We ran r2SCAN+rVV10 on CsInO (Cmce) and found that its volume per atom is 26.2 Å³ per atom.
When CeI6In2Tl (R3) is calculated with r2SCAN+U, the volume per atom is 48.3 Å³ per atom.